DFT results

## Ti₃FeAl₃Si₂ in P6̄2m
r2SCAN results
number of electrons in occupied 3d states per Ti atom: 3.0
E_F-referenced center of mass of the occupied Ti 3d partial DOS: -2.05 eV
number of electrons in occupied 3d states per Fe atom: 7.1
E_F-referenced center of mass of the occupied Fe 3d partial DOS: -2.03 eV
number of electrons in occupied 3p states per Al atom: 2.3
E_F-referenced center of mass of the occupied Al 3p partial DOS: -4.23 eV

## Rb₂LaHgF₈ in P1̄
r2SCAN results
rubidium electric field gradient (V_zz): -7.48 ×10²¹ V/m²
EFG asymmetry (Rb): 0.30
magnitude of the Rb quadrupole coupling constant: 24.1 MHz
highest nuclear quadrupole resonance frequency of rubidium: 12.2 MHz
lanthanum electric field gradient (V_zz): 17.7 ×10²¹ V/m²
EFG asymmetry (La): 0.55

## InIrBr6 in C2
r2SCAN+rVV10 shifted to the HSE06 gap results
long-wavelength index of refraction: 2.16
optical permittivity ε_opt: 4.67
refractive index at 589 nm: 2.26
birefringence in the long-wavelength limit: 0.093
birefringence (λ = 589 nm): 0.120
Abbe number (ν_d): 15

## Na₂ThSb₂ in P3̄m1, shear strain of +0.75% between the [11̄00] and [112̄0] directions
HISS results
hole effective mass (harmonic mean over directions): 0.309 m₀

## Sm₂Pd₂Cd in P4/mbm
r2SCAN results
average Bader charge of Sm: 1.50 e
average Bader charge of Pd: -1.27 e
average Bader charge of Cd: -0.46 e

## NiAlS₂ in I4̄2d, (110) slab, thickness t = 5.5 Å
LDA results
computed bandgap: 0.0 eV

## KYSiS4 in P21, at 300 K
r2SCAN results
third- to second-order force ratio F_3/F_2 in percent at classical thermal displacements: 17
4ph percentage of the scattering rate of heat-carrying modes: 11
percent of lattice heat conduction due to interband phonon tunneling: 13

## Ba₃SrRu₂O₉ in C2/c
r2SCAN and HSE06 results
vibrational frequency with the highest IR intensity: 639 cm⁻¹
integrated IR intensity (strongest peak): 2212 km/mol
sum of IR intensities: 12752 km/mol
highest polar longitudinal optical phonon frequency: 765 cm⁻¹

## MgIr3In2 in P4/mmm
r2SCAN results
colour parameter L*: 77
a* value: 0.00
b* coordinate in CIELAB colour space: 6
chroma (C*_ab): 6

## TCP in P2₁/c
r2SCAN results
average Bader charge of Ca: 1.66 e
average Bader charge of P: 3.87 e
average Bader charge of O: -1.59 e

## wurtzite beryllia, oxygen divacancy
PBE0 results
remark: v_O–v_O(+4) may not be converged
E_bind (isolated defects minus complex) for V_O²⁺ + V_O²⁺ -> (V_O–V_O)⁴⁺: -2.25 eV

## Ti2ON2 in P1
r2SCAN shifted to the HSE06 gap results
long-wavelength index of refraction: 3.00
optical permittivity ε_opt: 9.01
refractive index at 589 nm: 3.33
birefringence in the long-wavelength limit: 0.065
birefringence (λ = 589 nm): 0.102
energy at which direct absorption first reaches 1 per micrometre: 2.49 eV

## W₄Cr₃ReSn₄ in Amm2
PET-OMat-S (machine-learned potential) results
polycrystalline shear modulus in the Voigt-Reuss-Hill approximation: 56.28 GPa
E_Hill: 148.4 GPa
Poisson's ratio ν_H in the Hill approximation: 0.318
longitudinal sound speed in the polycrystalline material: 4.186 km s⁻¹
speed of sound (shear waves, polycrystal): 2.162 km s⁻¹
θ_D from the mean sound velocity: 275.8 K

## VAl₂ in I4₁/amd
r2SCAN results
worst-axis ρ_0λ: 57.3 ×10⁻¹⁶ Ω m²

## Gd2Mo3O12 in P-421m, interstitial Mg
r2SCAN results
binding energy of a single interstitial Mg atom: 0.34 eV
insertion voltage for a single Mg atom: 0.17 V
effective volume of one added magnesium atom: -27.3 Å³
M_tot(host cell + one Mg atom) − M_tot(host cell): 0.00 Bohr magnetons

## Ba₂NF in I4₁/amd
r2SCAN results
formation energy per atom: -1.9 eV atom⁻¹

## Mn3Ir in P63/mmc, (10-10) surface, ending in 2 Mn over MnIr
r2SCAN results
mean in-plane tensile surface stress: 1.0 N/m

## CuUF6 in P-1
r2SCAN+U results
copper electric field gradient (V_zz): -19.3 ×10²¹ V/m²
EFG asymmetry (Cu): 0.13
magnitude of the Cu quadrupole coupling constant: 103 MHz
highest nuclear quadrupole resonance frequency of copper: 51.4 MHz

## La6InSb in P4/mmm
r2SCAN results
saturation magnetic polarisation J_s: 0.049 T
spin polarization ratio at the Fermi level: -1 %

## MoW₃ in Immm
optB88-vdW results
remark: without LO-TO splitting
highest-frequency Γ mode without LO–TO splitting: 245 cm⁻¹

## NiRh₄AuGa₂ in P4/mmm
r2SCAN results
magnetization M: 0.4 μ_B/atom

## TiMo2In in P42/mmc
r2SCAN results
formation energy per atom: 0.0 eV atom⁻¹

## SrAl₃Si in I4mm
r2SCAN results
bulk modulus: 61 GPa

## Ba3Au2Al7 in R-3m
r2SCAN results
reflectance at a wavelength of 450 nm: 57 %
reflectance at a wavelength of 550 nm: 58 %
reflectance at a wavelength of 633 nm: 60 %
reflectance at a wavelength of 650 nm: 61 %